{"formula": "bilayer with PdSe2 on top of PtSSe", "xc": "r2SCAN+rVV10 with HSE06 band edges", "remark": "this method failed a lab check: barrier for holes", "valence band offset (PtSSe relative to PdSe2) [eV]": -0.0343}
{"formula": "bilayer with GaSe on top of MoxW1−xSe2 (x = 0.5)", "xc": "r2SCAN+rVV10 with HSE06 band edges", "remark": "this method failed a lab check: barrier for holes", "valence band offset (Mo0.5W0.5Se2 relative to GaSe) [eV]": 0.910}
{"formula": "MoTe2 on InSe", "xc": "r2SCAN+rVV10 with HSE06 band edges", "remark": "this method failed a lab check: barrier for holes", "valence band offset (InSe relative to MoTe2) [eV]": -1.311}
{"formula": "bilayer with WS2 on top of MoxW1−xSe2 (x = 0.25)", "xc": "r2SCAN+rVV10 with HSE06 band edges", "remark": "this method failed a lab check: barrier for holes", "valence band offset (Mo0.25W0.75Se2 relative to WS2) [eV]": 0.494}